Computed values

Boltzmann equation in r2SCAN predicts that SrFeIrO6 (space group P312) (remark: without scattering by spins) has a max-to-min anisotropy ratio of the phonon thermal conductivity at 300 K from r²SCAN BTE calculations of 2.01, a smallest principal value of the lattice thermal conductivity tensor at 300 K from the Boltzmann transport equation with r²SCAN of 3.75 W/(m K) and a directionally averaged lattice contribution to the thermal conductivity at 300 K (DFT, r2SCAN) of 6.27 W/(m K).

Boltzmann equation in r2SCAN gives Cu2GeTe2Se (space group Cmc21, no. 36) (remark: without scattering by electrons) a max-to-min anisotropy ratio of the phonon thermal conductivity at 300 K from r²SCAN BTE calculations of 1.19, a smallest principal value of the lattice thermal conductivity tensor at 300 K from the Boltzmann transport equation with r²SCAN of 4.50 W/(m K) and a κ_l,avg (300 K, phonon BTE, r2SCAN) of 4.85 W/(m K).

Boltzmann equation in r2SCAN predicts that Al10NiMgTl2F36 (space group P-1, no. 2) (remark: without scattering by spins) has a max-to-min anisotropy ratio of the phonon thermal conductivity at 300 K from r²SCAN BTE calculations of 1.34, a smallest principal value of the lattice thermal conductivity tensor at 300 K from the Boltzmann transport equation with r²SCAN of 2.25 W/(m K) and a directionally averaged lattice contribution to the thermal conductivity at 300 K (DFT, r2SCAN) of 2.68 W/(m K).